Calculated properties

The (100) surface of Fe2TiO5 (space group Cmcm) (ending in half a plane of Fe2TiO5 over Fe2TiO5, from the bulk band edges) was studied in r2SCAN+U, where its VBM depth below vacuum equals 6.4 eV. Within PBEsol + spin-orbit coupling, B2 RuHf is found to have a Tc assuming an effective Coulomb repulsion μ* of 0.10 of 0.00 K and a Tc assuming an effective Coulomb repulsion μ* of 0.16 of 0.00 K. Zr8C5N3 (space group R-3m) was studied in r2SCAN, where its rms vibrational amplitude of zirconium along a single axis at T = 0 K equals 0.031 Å, its rms vibrational amplitude of carbon along a single axis at T = 0 K equals 0.052 Å and its rms vibrational amplitude of nitrogen along a single axis at T = 0 K equals 0.053 Å. Within r2SCAN+rVV10 shifted to the HSE06 gap, Cd2O3H2 (space group P-3m1) is found to have a computed onset energy in excess of the band gap Eg of 0.16 eV, an energy at which direct absorption first reaches 10 per micrometre of 3.91 eV, a direct optical absorption coefficient α at λ = 589 nm of 0.00 per μm and an ideal solar cell efficiency for a 0.5 μm thick absorber with direct absorption only of 13.1 %.